formula; symmetry; theory; result
As2Ge2TaTi; P4mm, tetragonal; PET-MAD-S 1.6 (machine-learned potential); "cell volume 101.0 Å³; number of atoms in the cell 6; volume per atom 16.83 Å³"
Zr2Ir; I4/mcm; DFT-r2SCAN; "volume of the conventional unit cell (Z = 4) 244.7 Å³; volume per atom 20.40 Å³"
CaO12Pd3Ti4; Im-3, cubic; DFT-r2SCAN; volume of the unit cell (40 atoms) 420.8 Å³
Pt2Rh2Ti3; C2/m, monoclinic; DFT-PBEsol; "conventional cell volume (Z = 2) 206.5 Å³; volume per atom 14.75 Å³"
InN; F-43m, cubic; DFT (LDA); "conventional cell volume 120.0 Å³; number of formula units Z 4; volume per atom 15.01 Å³"
BaCl6Si; Fm-3m, cubic; DFT-PBEsol; unit cell volume (Z = 4) 1126 Å³
InRbSe; Cmcm, orthorhombic; DFT-PBE; volume of the conventional unit cell (Z = 4) 404.3 Å³
Mo3Ti; Cmmm, orthorhombic; DFT-PBE; unit cell volume (8 atoms) 127.7 Å³
Zr3Cu; Cmcm; DFT-r2SCAN; conventional cell volume (Z = 4) 327.0 Å³
Ca7La; Im-3m; DFT-r2SCAN; "unit cell volume 674.2 Å³; number of formula units Z 2; volume per atom 42.14 Å³"
GaLa4NZn; Cmcm, orthorhombic; DFT-r2SCAN; volume of the unit cell (28 atoms) 778.7 Å³
tetragonal CrF3Rb perovskite; I4/mcm, tetragonal; r2SCAN+U; "volume of the conventional unit cell 306.8 Å³; number of atoms in the cell 20"
C2Nb3P2Ti; P3m1, trigonal; MACE-MPA-0 (machine-learned potential); conventional cell volume (Z = 1) 107.2 Å³
MgHgS2; P-4m2; DFT-r2SCAN; "volume of the unit cell 97.00 Å³; number of formula units Z 1"
AgCo2Sn; Pmm2, orthorhombic; MACE-MPA-0 (machine-learned potential); "unit-cell volume 120.4 Å³; number of formula units Z 2"
CaFH; P4/nmm, tetragonal; DFT-r2SCAN; cell volume V (Z = 2) 80.16 Å³